First-principles data

Task: estimate the PET-OMat-S (machine-learned potential) result for ordered InAs0.5Sb0.5 (P-4m2, tetragonal).
Answer: unit cell volume 264.0 Å³ and number of atoms in the cell 8

Task: estimate the DFT (r2SCAN) result for Ti10CoSb5 (I422).
Answer: unit cell volume (Z = 2) 570.9 Å³

Q: What does r2SCAN+rVV10 give for Ge3Se2I2 (C2/m, monoclinic)?
A: The unit cell volume is 401.0 Å³ and the number of formula units Z is 2.

Task: estimate the r2SCANh result for RhPSe (P2_13, cubic).
Answer: unit cell volume 195.7 Å³ and number of atoms in the cell 12

Task: estimate the DFT (r2SCAN) result for PtMnLi (P4/mmm, tetragonal).
Answer: unit cell volume 172.9 Å³ and number of atoms in the cell 12

Task: estimate the DFT-PBE result for CaSi (calcium monosilicide) (P6_3/mmc, hexagonal).
Answer: unit cell volume (Z = 2) 100.9 Å³

Task: estimate the DFT (r2SCAN) result for Co2SiP4 (Fd-3m, cubic).
Answer: unit cell volume (Z = 8) 840.6 Å³

Task: estimate the hybrid DFT (HSE06) result for SrLiSb (Pnma, orthorhombic).
Answer: unit cell volume 328.3 Å³, number of atoms in the cell 12 and volume per atom 27.36 Å³

Task: estimate the DFT (r2SCAN) result for ZnNa6Si2 (C2/m, monoclinic).
Answer: unit cell volume 437.4 Å³ and number of formula units Z 2

Q: What does DFT-PBEsol give for GeC3Si12 (Pm, monoclinic)?
A: The unit cell volume is 257.4 Å³ and the number of formula units Z is 1.

Q: What does DFT (r2SCAN) give for Mn2Pb2S3Te (Pm, monoclinic)?
A: The unit cell volume is 219.7 Å³ and the number of atoms in the cell is 8.

Task: estimate the DFT-PBE result for Cu4KP2 (R-3m, rhombohedral).
Answer: unit cell volume (hexagonal axes, 21 atoms) 357.4 Å³

Task: estimate the revPBE+D3 result for β-tripotassium hexafluoroaluminate.
Answer: unit cell volume (Z = 10) 1598 Å³ and volume per atom 15.98 Å³

Task: estimate the DFT-PBEsol result for caesium bismuth bromide perovskite.
Answer: unit cell volume 531.7 Å³ and number of formula units Z 1

Q: What does vdW-DF-C09 give for ZnMg2Li (Fm-3m, cubic)?
A: The unit cell volume (Z = 4) is 282.4 Å³ and the volume per atom is 17.65 Å³.

Q: What does DFT-PBEsol give for Ta4WMo3 (Fmmm)?
A: The unit cell volume (64 atoms) is 1044 Å³.